Computed values

We ran AFQMC on the volume (against r2SCAN) on beta-Lu2Si2O7 and found that its volume correction ΔV/V from AFQMC is 1.6 %.